DFT results

Task: estimate the HSE06 result for Cu2MgO2 (No. 92).
Answer: formation energy -1.35 eV per atom

Q: What does PBEsol give for tetragonal palladium monoxide (at 15 GPa) (remark: doubtful)?
A: The mean coefficient of linear thermal expansion at T = 300 K is 3.076 ×10⁻⁶ K⁻¹, the linear thermal expansivity normal to the c-axis at 300 K is 2.560 ×10⁻⁶ K⁻¹ and the α_c at 300 K is 4.109 ×10⁻⁶ K⁻¹.
As measured, PdO (tetragonal, P42/mmc) at ambient pressure has a linear thermal expansion coefficient of 6.7 10⁻⁶/K (along a, 293 to 1023 K) and a linear thermal expansion coefficient of 7.7 10⁻⁶/K (along c, 293 to 1023 K).